Calculated properties

Q: What does r²SCAN+rVV10 give for cubic GaAs(110)/ferroelectric orthorhombic HfO2(110)?
A: The work of interfacial separation is 0.848 J m-2, the shortest nearest-neighbour distance across the interface is 1.85 angstrom and the interface dipole (ID) is 1.90 eV.

Task: estimate the r²SCAN+rVV10 result for P4132 Ta3Al2C(100) on P63/mmc Hf2S(0001).
Answer: work of interfacial separation 4.17 J m-2, shortest nearest-neighbour distance across the interface 2.15 angstrom and contact potential across the interface -0.224 eV

Q: What does r²SCAN+rVV10 give for tetragonal Ni2B(110)/α-Pt2Si(101)?
A: The work of interfacial separation is 4.34 J m-2, the shortest nearest-neighbour distance across the interface is 2.30 angstrom and the contact potential across the interface is -0.25 eV.

Q: What does r²SCAN+rVV10 give for Cmcm CaAg(010) on Fddd TiSi2(001)?
A: The work of interfacial separation is 1.55 J m-2, the shortest nearest-neighbour distance across the interface is 2.67 angstrom and the contact potential across the interface is -1.05 eV.

Q: What does r²SCAN+rVV10 give for Fm-3m Pt(111) on P42/nmc HfO2(101) (remark: this method failed a lab check: work of separation)?
A: The work of interfacial separation is 1.36 J m-2.

Q: What does r²SCAN+rVV10 give for P63/mmc LiO(10-10) on Cmce LaOS(110)?
A: The work of interfacial separation is 1.02 J m-2, the shortest nearest-neighbour distance across the interface is 1.88 angstrom and the interface dipole (ID) is -2.11 eV.

Q: What does r²SCAN+rVV10 give for cubic CeO2(110)/rhombohedral LaAlO3(10-14)?
A: The work of interfacial separation is 1.36 J m-2, the shortest nearest-neighbour distance across the interface is 2.29 angstrom and the interface dipole (ID) is -1.53 eV.

Task: estimate the r²SCAN+rVV10 result for a Ni(001)/V-terminated A15-structured V3Si(111) stack (remark: this method failed its lab check).
Answer: work of separation (WoS) 4.79 J m-2, interfacial work of adhesion (bounded above by 2γ of the metal) 4.79 J m-2 and contact angle 50 °

Task: estimate the r²SCAN+rVV10 result for a K(110)/FeB-structured TiSi(210) stack.
Answer: work of separation (WoS) 0.97 J m-2, interfacial work of adhesion (bounded above by 2γ of the metal) 0.26 J m-2, contact angle 0 ° and interlayer distance at the interface 2.45 angstrom

Task: estimate the r²SCAN+rVV10 result for hexagonal Cr2AlC(0001)/tetragonal Zr3GeO8(101) (remark: this method failed a lab check: work of separation).
Answer: work of interfacial separation 2.24 J m-2

Task: estimate the r²SCAN+rVV10 result for hexagonal NbN(10-10)/hexagonal Nb3Se4(10-10), coincidence cell 2.
Answer: work of interfacial separation 1.41 J m-2, shortest nearest-neighbour distance across the interface 2.03 angstrom and contact potential across the interface 1.92 eV

Q: What does r²SCAN+rVV10 give for tetragonal TiAl(001)/hexagonal TlInS2(0001) (remark: this method failed a lab check: work of separation)?
A: The work of interfacial separation is 0.893 J m-2.

Q: What does r²SCAN+rVV10 give for C15 MgCu2(110)/orthorhombic Sb2Se3(100) (remark: this method failed a lab check: work of separation)?
A: The work of interfacial separation is 1.52 J m-2.

Q: What does r²SCAN+rVV10 give for P-31c Ti3O(0001) on P-3m1 Mg3Sb2(0001) (remark: this method failed a lab check: work of separation)?
A: The work of interfacial separation is 2.16 J m-2.

Task: estimate the r²SCAN+rVV10 result for β-Ba2TiO4(10-1)/cubic GaSb(110).
Answer: work of interfacial separation 0.881 J m-2, shortest nearest-neighbour distance across the interface 1.88 angstrom and interface dipole (ID) -2.07 eV

Q: What does r²SCAN+rVV10 give for zinc-blende ZnTe(110)/monoclinic As2Te3(001), coincidence cell 2?
A: The work of interfacial separation is 0.190 J m-2, the shortest nearest-neighbour distance across the interface is 3.30 angstrom and the interface dipole (ID) is -0.0970 eV.